Ba8PN3Br4 in R-3m; r2SCAN+rVV10 shifted to the HSE06 gap; calculated absorption edge offset above Eg 0.27 eV; direct absorption onset at α = 10 μm⁻¹ 2.82 eV; direct-transition absorption coefficient α(589 nm) 0.91 per μm; photovoltaic efficiency limit of a 0.5 μm film from direct optical transitions 18.9 %
Pb2PuRb3S6 in C2/m; r2SCAN+rVV10 shifted to the HSE06 gap; calculated absorption edge offset above Eg 0.20 eV; direct absorption onset at α = 10 μm⁻¹ 1.59 eV; direct-transition absorption coefficient α(589 nm) 10 per μm; photovoltaic efficiency limit of a 0.5 μm film from direct optical transitions 15.9 %